Compound, Space group, Functional, Result
orthorhombic bismuth selenide, "Pnma, no. 62", r2SCAN+rVV10, area-averaged γ of the equilibrium crystal shape (ECS) 0.34 J/m2; percentage area of the main crystallographic form in the equilibrium habit 41 %; flatness of the equilibrium crystal habit 1.37; elongation of the equilibrium crystal shape 1.41; ECS sphericity 0.85; formation energy ΔEf for a 5 nm crystallite -0.341 eV atom⁻¹
BaInAs, P4/nmm, r2SCAN meta-GGA, area-averaged γ of the equilibrium crystal shape (ECS) 0.30 J/m2; percentage area of the main crystallographic form in the equilibrium habit 70 %; flatness of the equilibrium crystal habit 1; elongation of the equilibrium crystal shape 1.19; ECS sphericity 0.80; formation energy ΔEf for a 5 nm crystallite -0.793 eV atom⁻¹
K-Ba-La-Pd compound KBa2LaPd4, "P2_1/m, no. 11", r2SCAN meta-GGA, area-averaged γ of the equilibrium crystal shape (ECS) 0.36 J/m2; percentage area of the main crystallographic form in the equilibrium habit 53 %; flatness of the equilibrium crystal habit 2.31; elongation of the equilibrium crystal shape 1; ECS sphericity 0.78; formation energy ΔEf for a 5 nm crystallite -0.400 eV atom⁻¹
KLa4O4Te3Tl, "Cmmm, no. 65", r2SCAN meta-GGA, area-averaged γ of the equilibrium crystal shape (ECS) 0.22 J/m2; percentage area of the main crystallographic form in the equilibrium habit 73 %; flatness of the equilibrium crystal habit 7.02; elongation of the equilibrium crystal shape 1.06; formation energy ΔEf for a 5 nm crystallite -2.614 eV atom⁻¹
spinel GaO4V2, "Fd-3m, no. 227", r2SCAN meta-GGA, area-averaged γ of the equilibrium crystal shape (ECS) 1.37 J/m2; flatness of the equilibrium crystal habit 1; elongation of the equilibrium crystal shape 1; formation energy ΔEf for a 5 nm crystallite -2.306 eV atom⁻¹
CsCu7Sn8, P-3m1, r2SCAN+rVV10, area-averaged γ of the equilibrium crystal shape (ECS) 0.66 J/m2; percentage area of the main crystallographic form in the equilibrium habit 41 %; flatness of the equilibrium crystal habit 1.68; elongation of the equilibrium crystal shape 1; formation energy ΔEf for a 5 nm crystallite 0.101 eV atom⁻¹